[optB86b-vdW] AlLuY2O in P4/mmm, tetragonal, at a pressure of 5 GPa: D(E) averaged from about 0.2 eV below to about 0.2 eV above EF = 0.548 states/eV per atom
[r²SCAN] Hf2Mo3Si4 in P21/c, (100) surface, 12.5 Å film: D(E) averaged from about 0.2 eV below to about 0.2 eV above EF = 0.558 states/eV per atom
[TPSS] Ni3S in C2/m, monoclinic: D(E) averaged from about 0.2 eV below to about 0.2 eV above EF = 0.961 states/eV per atom
[WC] Mo2W in P-1, triclinic, at a pressure of 5 GPa: D(E) averaged from about 0.2 eV below to about 0.2 eV above EF = 0.572 states/eV per atom
[N12] Co4MgCa in F-43m, cubic, +1.5% [001] uniaxial strain, lateral dimensions fixed: D(E) averaged from about 0.2 eV below to about 0.2 eV above EF = 1.371 states/eV per atom, spin polarization near the Fermi level = -69.65 %, largest atomic spin magnetic moment = 1.387 μ_B
[r2SCAN+rVV10] NiAs-type scandium monotelluride: D(E) averaged from about 0.2 eV below to about 0.2 eV above EF = 0.715 states/eV per atom, Fermi velocity averaged over the Fermi surface = 3.609 10⁵ m/s
[GGA-PBEsol] GaIn2As2Sb in P3m1, trigonal, uniaxial strain ε = -1.6% along [0001]: D(E) averaged from about 0.2 eV below to about 0.2 eV above EF = 0.067 states/eV per atom, strain energy = 2.028 meV atom⁻¹, uniaxial stress σ (positive in tension) = -1.423 GPa
[MGGAC] InAl2PBi2 in P3m1, trigonal: D(E) averaged from about 0.2 eV below to about 0.2 eV above EF = 0.040 states/eV per atom